CsScMo2O8 in P-3m1 by DFT (r2SCAN) -> ν of the strongest IR band within 770–1250 cm⁻¹ 798 cm⁻¹, fraction of the full-spectrum IR intensity in the strongest line between 770 and 1250 cm⁻¹ 58 %, IR intensity of the strongest mode between 770 and 1250 cm⁻¹ 6638 km/mol per formula unit, total IR intensity per unit volume between 770 and 1250 cm⁻¹ 35.64 km/mol per Å³